DFT results

Mg2NiAg (Fm-3m, No. 225)
functional: DFT (LDA)
unit cell volume: 240.0 Å³
number of atoms in the cell: 16
volume per atom: 15.00 Å³